DFT results

compound & space group & method & remark & net magnetic moment [μB/formula unit] \\
\hline
Sr2CuAuAs2 & Pmma & r2SCAN+rVV10 & - & 0.00 \\
Ba$_2$IrNiO$_6$ & Fm-3m & r²SCAN & doubtful: the cell isn't fully relaxed; other calculations of this phase find no net moment & 5.0 \\
Pb₂PtRhCs & Cccm, #66 & PBE & - & 0.00 \\
Nb$_4$Co$_8$Al$_3$Si & Pm-3m & r²SCAN & - & 9.00 \\